Computed values

| Formula | Symmetry | Method | Result |
|---|---|---|---|
| Hf3Mn2Pd | P4/mmm | PBEsol | conventional cell volume (6 atoms) 95.58 Å³ |
| Al$_{2}$CuAgNi$_{4}$ | #166 | PBEsol | conventional cell volume (hexagonal axes, Z = 3) 286.4 Å³ |
| Cr$_{5}$V$_{3}$ | #123 | BEEF-vdW | conventional cell volume 97.38 Å³; number of formula units Z 1; volume per atom 12.17 Å³ |
| HgCu$_{2}$SiSe$_{4}$ | #121 | LDA | conventional cell volume 343.5 Å³; number of formula units Z 2 |
| VSeF$_{2}$ | #4 | r²SCAN+U+rVV10 | conventional cell volume 1167 Å³; number of atoms in the cell 72 |
| RuNdSi$_{2}$ | #11 | PBE | conventional cell volume 149.2 Å³; number of atoms in the cell 8 |
| KRbGeF$_{6}$ | #156 | PET-MAD-S 1.6 (machine-learned potential) | conventional cell volume 133.4 Å³; number of formula units Z 1 |
| MnLaSrO$_{4}$ | #107 | r²SCAN+U | conventional cell volume 189.0 Å³; number of atoms in the cell 14 |
| GeTi3C3Sn | Amm2 | PET-MAD-S 1.6 (machine-learned potential) | conventional cell volume 258.8 Å³; number of formula units Z 2; volume per atom 16.17 Å³ |
| Ru$_{5}$Mo | #65 | r2SCAN | conventional cell volume (12 atoms) 167.2 Å³ |
| V$_{2}$Cu$_{3}$O$_{8}$ | #14 | r²SCAN+U | conventional cell volume 298.2 Å³; number of atoms in the cell 26 |
| NiZnSc$_{4}$Mg$_{4}$ | #65 | LDA | conventional cell volume (20 atoms) 387.0 Å³; volume per atom 19.35 Å³ |
| Sn2PtS6 | P-3m1 | r²SCAN+D3(BJ) | conventional cell volume (Z = 1) 193.3 Å³ |
| cubic spinel Ge$_{3}$N$_{4}$ | - | r²SCAN+D3(BJ)-ATM | conventional cell volume (Z = 8) 551.0 Å³; volume per atom 9.839 Å³ |
| Ni$_{3}$Sc$_{3}$GeAs$_{2}$ | #189 | r2SCAN | conventional cell volume 136.2 Å³; number of atoms in the cell 9 |
| LiInSeS | Pmc21 | r2SCAN | conventional cell volume 197.2 Å³; number of formula units Z 2 |
| IrSrCsH$_{6}$ | #216 | r2SCAN | conventional cell volume 548.5 Å³; number of formula units Z 4 |
| ordered Ga$_{0.25}$Al$_{0.5}$In$_{0.25}$P$_{0.25}$As$_{0.75}$ | #6 | HISS | conventional cell volume (8 atoms) 185.2 Å³ |
| Ni$_{3}$LiO$_{6}$ | #12 | r²SCAN+U+rVV10 | conventional cell volume 194.2 Å³; number of atoms in the cell 20; volume per atom 9.710 Å³ |
| Ag$_{3}$CuTi$_{2}$ | #187 | vdW-DF-cx | conventional cell volume (6 atoms) 94.17 Å³ |
| Mo$_{3}$Zr$_{4}$ | #12 | PET-OMat-S (machine-learned potential) | conventional cell volume (Z = 2) 270.3 Å³ |
| Co4GeSi | P4/mmm | PBEsol | conventional cell volume 74.36 Å³; number of atoms in the cell 6; volume per atom 12.39 Å³ |
| ordered Zn$_{0.25}$Mg$_{0.75}$Se$_{0.25}$Te$_{0.5}$S$_{0.25}$ | #6 | r²SCAN+D4 | conventional cell volume (8 atoms) 218.8 Å³; volume per atom 27.35 Å³ |
| Zn$_{22}$La$_{3}$ | #141 | r2SCAN | conventional cell volume (Z = 4) 1668 Å³; volume per atom 16.68 Å³ |